Q: What does vdW-DF give for CdHg3Te4 [Amm2]?
A: The conventional cell volume is 630.8 Å³ and the number of atoms in the cell is 16.

Q: What does r2SCAN meta-GGA give for Cd2Mn3O8 [C2/m]?
A: The conventional cell volume is 291.5 Å³, the number of atoms in the cell is 26 and the volume per atom is 11.21 Å³.

Task: estimate the PET-MAD-S 1.6 (machine-learned potential) result for Cu3NbSe3S [R3m].
Answer: conventional cell volume (hexagonal axes, 24 atoms) 533.6 Å³

Q: What does r2SCAN meta-GGA give for MoWPd2Pt2 [Pmm2]?
A: The conventional cell volume is 180.3 Å³ and the number of atoms in the cell is 12.